DFT results

When HfMoSi (space group Pnma) is calculated with r2SCAN, the rms displacement at 298 K (Si, a) is 0.062 Å, the rms displacement at 298 K (Si, b) is 0.061 Å and the rms displacement at 298 K (Si, c) is 0.061 Å.
We ran r2SCAN on CuMg5O6 (space group C2/m) and found that its rms displacement at 298 K (O, a) is 0.068 Å, its rms displacement at 298 K (O, b) is 0.065 Å and its rms displacement at 298 K (O, c) is 0.068 Å.
When SrLaAgS$_3$ (space group Pnma) is calculated with r2SCAN+rVV10, the rms displacement at 298 K (Ag, a) is 0.106 Å, the rms displacement at 298 K (Ag, b) is 0.118 Å, the rms displacement at 298 K (Ag, c) is 0.123 Å, the rms displacement at 298 K (Sr, a) is 0.127 Å, the rms displacement at 298 K (Sr, b) is 0.097 Å and the rms displacement at 298 K (Sr, c) is 0.101 Å.
When Y2NCl3 (space group Pbcn) is calculated with r2SCAN, the rms displacement at 298 K (Cl, a) is 0.140 Å, the rms displacement at 298 K (Cl, b) is 0.122 Å and the rms displacement at 298 K (Cl, c) is 0.115 Å.
When Cu$_2$GaCrO$_4$ (space group P$\bar{3}$m1) is calculated with r2SCAN+U, the rms displacement at 298 K (Cu, c) is 0.058 Å, the rms displacement at 298 K (Cu, perpendicular to c) is 0.113 Å, the rms displacement at 298 K (Ga, c) is 0.071 Å, the rms displacement at 298 K (Ga, perpendicular to c) is 0.058 Å, the rms displacement at 298 K (Cr, c) is 0.061 Å and the rms displacement at 298 K (Cr, perpendicular to c) is 0.058 Å.
We ran r2SCAN on GeSi$_3$ (space group P$\bar{4}$m2) and found that its rms displacement at 298 K (Ge, c) is 0.078 Å, its rms displacement at 298 K (Ge, perpendicular to c) is 0.078 Å, its rms displacement at 298 K (Si, c) is 0.078 Å and its rms displacement at 298 K (Si, perpendicular to c) is 0.078 Å.
We ran r2SCAN+rVV10 on Ni$_2$P$_2$Se$_3$S$_3$ (space group P1) and found that its rms displacement at 298 K (Ni, a) is 0.088 Å, its rms displacement at 298 K (Ni, b) is 0.089 Å, its rms displacement at 298 K (Ni, c) is 0.117 Å, its rms displacement at 298 K (P, a) is 0.077 Å, its rms displacement at 298 K (P, b) is 0.077 Å and its rms displacement at 298 K (P, c) is 0.102 Å.
When Mg$_2$Ga$_2$Se$_4$S (space group P$\bar{3}$m1) is calculated with r2SCAN+rVV10, the rms displacement at 298 K (S, c) is 0.096 Å and the rms displacement at 298 K (S, perpendicular to c) is 0.100 Å.